DFT results

| compound | space group | case | method | remark | result |
|---|---|---|---|---|---|
| Tl2Sn3S6 | C2/m | - | r²SCAN+rVV10 | - | convex hull distance ΔE_hull 65 meV atom⁻¹; cohesive energy 3.51 eV atom⁻¹; N(E_F) 0.52 per eV per atom; unrenormalized Sommerfeld coefficient γ_0 13.5 mJ/(mol K²); density ρ 5.62 g/cm^3; heat of formation with spin-orbit effects included -0.426 eV atom⁻¹ |
| GdNi2Ga3 | P6/mmm | - | r²SCAN | - | convex hull distance ΔE_hull 8 meV atom⁻¹; cohesive energy 4.22 eV atom⁻¹; N(E_F) 0.48 per eV per atom; unrenormalized Sommerfeld coefficient γ_0 6.84 mJ/(mol K²); density ρ 8.62 g/cm^3 |
| orthorhombic NiRuSi(001) surface | No. 62 | 10.4 Å thick | PBEsol+DMFT | - | electronic specific-heat coefficient γ 8.874 mJ/(mol K²) |
| hexagonal RuHfP | - | - | r²SCAN, harmonic, at constant volume | - | molar heat capacity at constant volume at 298 K (harmonic, r²SCAN) 68.1 J/(mol K) |
| Si0.66B0.34O1.49N0.22 glass | - | - | r²SCAN+rVV10 | a learned potential made the glass; the cells have voids | vibrational entropy at room temperature 1.54 k_B per atom; zero-point energy (ZPE) 114 meV atom⁻¹ |
| monoclinic Sn6As2Se3S | No. 12 | - | r²SCAN+rVV10 | - | convex hull distance ΔE_hull 66 meV atom⁻¹; cohesive energy 3.47 eV atom⁻¹; N(E_F) 0.39 per eV per atom; unrenormalized Sommerfeld coefficient γ_0 10.9 mJ/(mol K²); density ρ 6.25 g/cm^3; heat of formation with spin-orbit effects included -0.283 eV atom⁻¹ |
| PtPd2 | P-3m1 | - | PBEsol+DMFT | - | electronic specific-heat coefficient γ 11.847 mJ/(mol K²) |
| rhombohedral Al8Bi3La5O24 | No. 146 | - | a learned potential, harmonic, on a structure that the potential relaxed and DFT didn't | - | edge ratio ν_high/ν_low of the lowest-lying vibrational band gap predicted by an ML potential (1 for a gapless spectrum) 1.02; zero-point energy from a machine-learned potential 70.1 meV atom⁻¹; harmonic lattice entropy at 298 K from ML force field phonons 740 J/(mol K) |